First-principles data

When Cu3ScO6 (#65) is calculated with r2SCAN+U, the net moment is 0.00 μB/formula unit.
When CaHf3C2N2 (#194) is calculated with r2SCAN meta-GGA, the net moment is 0.00 μB/formula unit.
When BaHSBr (#186) is calculated with r2SCAN+rVV10, the net moment is 0.00 μB/formula unit.
When Y3Au3Sb4 (I-43d) is calculated with r2SCAN meta-GGA, the net moment is 0.00 μB/formula unit.
We ran r2SCAN+D4 on CuHgAlCl6 (#5) and found that its net moment is 0.00 μB/formula unit.
When In2RuO5 (#12) is calculated with r2SCAN meta-GGA, the net moment is 0.02 μB/formula unit.
We ran r2SCAN+U on trivanadium heptoxide (V3O7) (#15) and found that its net moment is 1.0 μB/formula unit.
We ran DFT (PBE) on PrBi2O4I (P4/mmm) (remark: 4f moments left out) and found that its net moment is 0.00 μB/formula unit.
When CsCu3Co4Ge2O12 (#150) is calculated with r2SCAN+U, the net moment is 0.00 μB/formula unit.
We ran DFT (PBEsol) on VNi2Si3 (#122) (remark: another spin order may be lower) and found that its net moment is 0.8 μB/formula unit.
When RbYV2O6 (#123) is calculated with DFT (PBEsol) (remark: other calculations of this phase find no net moment), the net moment is 1.75 μB/formula unit.
We ran r2SCAN+rVV10 on PtW7Se16 (#1) and found that its net moment is 0.00 μB/formula unit.